First-principles data

When the (110) surface of CuBSe2 (C2/m) (ending in half a plane of Cu over Se) is calculated with DFT-r2SCAN, the work function Φ is 5.2 eV.
When Sr₂Ca₃Ga₅Si₅ (P6̄m2, hexagonal) is calculated with DFT-r2SCAN, the strontium 4d density of states at the Fermi energy per eV per strontium atom is 0.71, the calcium 3d density of states at the Fermi energy per eV per calcium atom is 0.50, the gallium 4s density of states at the Fermi energy per eV per gallium atom is 0.033, the gallium 4p density of states at the Fermi energy per eV per gallium atom is 0.29 and the silicon 3p density of states at the Fermi energy per eV per silicon atom is 0.18.